First-principles data

formula	functional	valence-band offset (SnO2 minus MgSb2O6) [eV]	conduction-band offset (SnO2 minus MgSb2O6) [eV]
SnO2(110) [P4_2/mnm] grown on MgSb2O6(001) [P4_2/mnm], lattice match 2	r2SCAN+rVV10 with HSE06 band edges	-0.376	-0.796